Ba7Mn(BO3)6 [No. 148] by r2SCAN+U -> m_e* (DOS) 20 m_0, CB effective density of states at 300 K 2.3e+21 per cm³, energy difference from the first conduction band to the next with the same spin 0.00 eV, separation between the spin-up and spin-down conduction band minima 1.19 eV, hole effective mass m_h* 7.8 m_0, hole density-of-states effective mass 11 m_0